Calculated properties

Formula & Symmetry & Case & Method & Result \\
\hline
Ir4 Ta3 W1 & No. 47 & - & r²SCAN & rigidity modulus 139 GPa; Young modulus 362 GPa; transverse contraction ratio 0.30; mass per unit volume 19.9 g/cm^3; modulus of hydrostatic compression 307 GPa; universal anisotropy factor A$_{U}$ 0.71 \\
B3 N2 P1 & No. 42 & at 3 GPa & HSE06+D3(BJ) & calculated direct gap E$_{g}$,dir 1.228 eV; 50th-percentile optical transition energy 5.967 eV \\